| formula | space group | theory | result |
|---|---|---|---|
| Ca2Ru2Zn | Immm | DFT (r2SCAN) | unit cell volume 205.9 Å³; number of formula units Z 2 |
| MoOICl3 | P1 | DFT (LDA) | cell volume (6 atoms) 130.2 Å³; volume per atom 21.71 Å³ |
| SiGe2S6 | Fdd2 | DFT-PBEsol | unit-cell volume 1938 Å³; number of atoms in the cell 72 |
| Mg4SSe3 | Pm-3m | DFT (LDA) | unit cell volume (8 atoms) 151.8 Å³; volume per atom 18.98 Å³ |
| Rh3GaPb2 | P6/mmm | DFT (r2SCAN) | volume of the unit cell 118.9 Å³; number of atoms in the cell 6 |
| Zr5Ag | P4/mmm | MS-PBEl | unit cell volume 132.9 Å³; number of formula units Z 1 |
| Mn3Fe2 | R-3m | DFT (r2SCAN) | unit cell volume (hexagonal axes) 202.7 Å³; number of atoms in the cell 15; volume per atom 13.51 Å³ |
| Ba2CuAsS | P63/mmc | DFT (r2SCAN) | unit-cell volume 281.9 Å³; number of atoms in the cell 10; volume per atom 28.19 Å³ |